First-principles data

| crystal | symmetry | method | strongest IR peak position [1/cm] | integrated intensity of the strongest infrared absorption band [km/mol] | total infrared intensity [km/mol] | highest infrared-active longitudinal optical mode frequency [1/cm] |
|---|---|---|---|---|---|---|
| InPSe3S | P1 | r²SCAN+rVV10 and r²SCAN | 517 | 390 | 1509 | 537 |